Computed values

When hexagonal AlBaSi (P6_3/mmc, #194) is calculated with r2SCAN, the cell volume V (Z = 4) is 334.3 Å³. We ran PBEsol on tetragonal Fe2MnY2Si5 (P4/mnc, #128) and found that its cell volume V (40 atoms) is 576.4 Å³. When cubic SrN2O6 (Pa-3, #205) is calculated with r2SCAN, the cell volume V (36 atoms) is 468.7 Å³ and the volume per atom is 13.02 Å³. When cubic Ga4Mn (Im-3m, #229) is calculated with LDA (remark: not the ground state), the cell volume V (10 atoms) is 162.9 Å³. When hexagonal NiV5 (P6_3/mmc, #194) is calculated with MEAM (force field), the cell volume V (Z = 2) is 163.5 Å³. When rhombohedral Ca3Sr3GeS8 (R-3m, #166) is calculated with rev-vdW-DF2, the cell volume V (hexagonal axes) is 1171 Å³, the number of formula units Z is 3 and the volume per atom is 26.02 Å³. When monoclinic PuNdRb2Te4 (P2/m, #10) is calculated with r2SCAN+rVV10, the cell volume V is 309.8 Å³ and the number of atoms in the cell is 8. We ran r2SCAN+rVV10 on rhombohedral MgLi2Se2 (R3m, #160) and found that its cell volume V (hexagonal axes, 30 atoms) is 603.3 Å³ and its volume per atom is 20.11 Å³. When orthorhombic NiCoSc4Mg4 (Cmmm, #65) is calculated with MACE-MPA-0 (machine-learned potential), the cell volume V (20 atoms) is 406.6 Å³. We ran r2SCAN on tetragonal GaAlPt5 (P4/mmm, #123) and found that its cell volume V (Z = 1) is 109.2 Å³. When BaMnO3 (P63mc) is calculated with AM05, the cell volume V is 132.2 Å³ and the number of formula units Z is 2. We ran OFR2 on Ni2Si (P-62m) and found that its cell volume V is 95.80 Å³ and its number of formula units Z is 3. We ran r2SCAN+D4 on monoclinic As2O3 (P2_1, #4) and found that its cell volume V (Z = 4) is 322.4 Å³. When HgPbZn8Se6Te4 (C2) is calculated with PET-OMat-S (machine-learned potential), the cell volume V is 1123 Å³ and the number of formula units Z is 2. When cubic Cs3OI (Pm-3m, #221) is calculated with r2SCAN, the cell volume V (Z = 1) is 202.2 Å³. When rhombohedral SrB2PbSe6 (R-3, #148) is calculated with BLYP, the cell volume V (hexagonal axes) is 946.3 Å³ and the number of atoms in the cell is 30. We ran PBEsol on tetragonal Pd4Ti (I4/m, #87) and found that its cell volume V (Z = 2) is 145.8 Å³. We ran SCAN on Li4Mg2ZnCdAs4 (I-42m) and found that its cell volume V is 458.4 Å³ and its number of formula units Z is 2. When rock salt LaS (Fm-3m, #225) is calculated with r2SCAN+D3(BJ), the cell volume V (Z = 4) is 201.2 Å³. We ran r2SCAN+rVV10 on orthorhombic Al3LuC3 (Pbca, #61) and found that its cell volume V is 674.2 Å³ and its number of atoms in the cell is 56. We ran BEEF-vdW on trigonal SrSiSO6 (P312, #149) and found that its cell volume V is 102.9 Å³, its number of atoms in the cell is 9 and its volume per atom is 11.43 Å³. When orthorhombic AlTl2AgCa (F222, #22) is calculated with PBEsol, the cell volume V is 482.7 Å³, the number of formula units Z is 4 and the volume per atom is 24.14 Å³. We ran r2SCAN+U on monoclinic Mo4BiLu7O24 (C2, #5) and found that its cell volume V (Z = 2) is 889.9 Å³ and its volume per atom is 12.36 Å³. When orthorhombic Co5Ca2C4 (Fmmm, #69) is calculated with PBE, the cell volume V is 474.3 Å³ and the number of atoms in the cell is 44. We ran r2SCAN on triclinic Al20Gd12O47S (P1, #1) and found that its cell volume V is 902.4 Å³, its number of formula units Z is 1 and its volume per atom is 11.28 Å³. When CuGa3O5 (P63/mmc) is calculated with r2SCAN, the cell volume V is 192.2 Å³, the number of atoms in the cell is 18 and the volume per atom is 10.68 Å³. When triclinic ZnSeF6 (P-1, #2) is calculated with r2SCAN+rVV10, the cell volume V (Z = 2) is 233.0 Å³. When Mg5Te4S (P3m1) is calculated with r2SCAN+rVV10, the cell volume V is 621.0 Å³ and the number of formula units Z is 2. When monoclinic AuLa2As2O (C2/m, #12) is calculated with r2SCAN, the cell volume V is 538.8 Å³, the number of formula units Z is 4 and the volume per atom is 22.45 Å³. When tetragonal Si7C (P-4m2, #115) is calculated with GFN1-xTB (tight binding), the cell volume V is 150.5 Å³ and the number of atoms in the cell is 8. We ran PBEsol on rhombohedral Ni3CoLu2 (R-3m, #166) and found that its cell volume V (hexagonal axes) is 251.8 Å³ and its number of formula units Z is 3. We ran PBE on orthorhombic RuB4 (Pnnm, #58) and found that its cell volume V is 82.47 Å³ and its number of atoms in the cell is 10.